Sn4SSeTe2 (space group C2/m); GGA-PBE; conventional cell volume (16 atoms): 478.9 Å³
indium bismuthide (InBi) (space group #129); GGA-PBEsol; conventional cell volume (Z = 2): 116.6 Å³
Na3Mn2O5 (space group P-1); r2SCAN+U; conventional cell volume: 207.0 Å³; number of formula units Z: 2; volume per atom: 10.35 Å³
Mg3Cd2Be3S8 (space group #35); PET-OMat-S (machine-learned potential); conventional cell volume (Z = 2): 645.5 Å³
Sr2La7In3N3 (space group Cmmm); GGA-PBE; conventional cell volume: 832.5 Å³; number of atoms in the cell: 30; volume per atom: 27.75 Å³
Ga3AlAs2N2 (space group #6); GGA-PBEsol; conventional cell volume: 129.3 Å³; number of formula units Z: 1; volume per atom: 16.16 Å³
Sn2Pb13Si (space group #156); PET-OMat-S (machine-learned potential); conventional cell volume: 655.9 Å³; number of formula units Z: 1
ScHfAl (space group P63/mmc); r²SCAN; conventional cell volume (Z = 2): 122.2 Å³; volume per atom: 20.37 Å³